{"compound": "SrTeSe2", "space_group": "Pm", "method": "r2SCAN+rVV10 shifted to the HSE06 gap", "refractive index (589 nm, 31° from c)": 2.89, "index of refraction at 589 nm along a principal axis tilted 37° from a": 3.59, "refractive index at 589 nm for light polarized along b": 4.27}
{"compound": "La₂Fe₄Co₁₃", "space_group": "R3m, #160", "method": "r²SCAN", "average QTAIM atomic volume of La [Å^3]": 19.5, "average QTAIM atomic volume of Fe [Å^3]": 11.7, "average QTAIM atomic volume of Co [Å^3]": 13.2}